PBEsol+DMFT predicts that GaNi₂Co [P4/mmm, no. 123] (on the lattice of PtNi2Ga) has an electronic heat capacity coefficient γ of 76.16 mJ/(mol K²).
PBEsol+DMFT gives AlCu₃S₄ [I4̄2m, no. 121] (+1.5% uniaxial strain along [001]) an electronic heat capacity coefficient γ of 14.776 mJ/(mol K²).
PBEsol+DMFT gives Al₂NbZr₃C₂ [P3m1, no. 156] an electronic heat capacity coefficient γ of 6.896 mJ/(mol K²).
PBEsol+DMFT gives LaNi2SbC [Cmcm] an electronic heat capacity coefficient γ of 8.540 mJ/(mol K²).
PBEsol+DMFT gives W₃RuO₈ [Immm, no. 71] an electronic heat capacity coefficient γ of 17.41 mJ/(mol K²).
PBEsol+DMFT predicts that ZrRuIr2 [P4/mmm] has an electronic heat capacity coefficient γ of 11.528 mJ/(mol K²).
PBEsol+DMFT gives SnInRu₂ [P4/mmm, no. 123] an electronic heat capacity coefficient γ of 3.944 mJ/(mol K²).
PBEsol+DMFT predicts that Cu₄BeS₅ [R3m, no. 160] (-1% biaxial strain in the (11-20) plane) has an electronic heat capacity coefficient γ of 14.91 mJ/(mol K²).
PBEsol+DMFT predicts that the (101̄1) face of Mn₃Ge₂ [R3̄m, no. 166] (4.2 Å film) has an electronic heat capacity coefficient γ of 39.350 mJ/(mol K²).
PBEsol+DMFT gives RuHfK₂O₆ [Fm3̄m, no. 225] an electronic heat capacity coefficient γ of 33.60 mJ/(mol K²).
PBEsol+DMFT gives a film with its surfaces parallel to the (110) planes of AlAu₂Ti (about 9 Å thick, with Tl for the outermost Al) an electronic heat capacity coefficient γ of 8.868 mJ/(mol K²).
PBEsol+DMFT gives Pd₃Pt₂ [I4/mmm, no. 139] (+1% biaxial strain in the (110) plane) an electronic heat capacity coefficient γ of 22.675 mJ/(mol K²).